K2MgH4 in I4/mmm, Sc-on-Mg substitution (ScMg)
functional: r2SCAN with HSE06 band edges
(0/+) donor level above the valence band: 2.89 eV
(0/+) donor level below the conduction band: 1.62 eV
(-/0) acceptor level above the valence band: 4.33 eV
(-/0) acceptor level below the conduction band: 0.19 eV

ordered Ga0.5Al0.5F2 in C2/m
functional: r2SCAN+rVV10
dE_g/dP: -22.8 meV/GPa
calculated volume deformation potential of the band gap aV: 0.56 eV
modulus of hydrostatic compression: 24.3 GPa

TiGa2Al in I-4m2
functional: r²SCAN
density of states at the Fermi energy: 0.34 per eV per atom

Mg5ZnSc3As6 in R3
functional: HSE
calculated energy band gap: 0.00 eV

Cr4CoIr3 in I4/mmm
functional: r²SCAN
average partial charge on chromium by Bader partitioning: 0.85 e
average partial charge on cobalt by Bader partitioning: -0.21 e
average partial charge on iridium by Bader partitioning: -1.07 e

LaGaOSeS in P21/m
functional: r2SCAN+D3(BJ)-ATM
ε∞ (isotropic average): 6.779
isotropically averaged refractive index n(λ → ∞): 2.604

Sn3WO6 in R3
functional: r²SCAN
total (electronic + ionic) dielectric constant: 19.0

TlNBr in P21/c
functional: r2SCAN+rVV10
cell volume per atom: 32.8 Å³/atom

amorphous O66.67Zr33.33, interstitial Li atom (Li_i), average over sites
functional: HSE
remark: this method failed its lab check; a learned potential made the glass; the carrier often lies away from the defect
(0/+) donor level above the valence band: 4.60 eV
(0/+) donor level below the conduction band: 0.61 eV

HfFeSi in P-62m
functional: r2SCAN+SOC
orbital contribution to the Fe magnetic moment with spins oriented along the c axis: 0.063 Bohr magnetons

KEuPS4 in Pnma
functional: r2SCAN+rVV10
effective hole mass parallel to b: 19 m_0

Nb2Ni in I4/mcm
functional: r²SCAN
cell volume per atom: 15.6 Å³/atom